Simulation summary

Calculations on RhGa2Al6 in P-62m, #189 with DFT (r2SCAN) yield a width of hyperbolic range of 0.00 eV and a mean interband ε2 from 800 to 2500 nm of 32.

Calculations on VSn2S4Se2 in Cm, #8 (in the ferromagnetic phase) with r2SCAN+D3(BJ) yield a formation energy of -0.63 eV/atom.

With r2SCAN+rVV10, we obtain for Zr2ICl5 in Amm2 an electron effective mass of 2.40 m_e.

Calculations on LaCuZnP2 in P3m1, #156 with DFT (r2SCAN) yield an electron density of states mass of 1.0 m_e, an effective density of conduction states at 300 K of 2.6e+19 per cm³, a distance to the next conduction band of 1.53 eV, a hole mass of 0.38 m_e, a hole density of states mass of 0.77 m_e and an effective density of valence states at 300 K of 1.7e+19 per cm³.